Calculated properties

Crystal & Symmetry & System & Theory & Result \\
\hline
Nb4GaC3 & P63/mmc & neutral Ga vacancy, Ga-rich & r2SCAN meta-GGA & E_f 1.91 eV \\
IrCu7 & #225 & - & HLE17 & DOS near EF (about ±0.2 eV) 0.304 states/eV per atom \\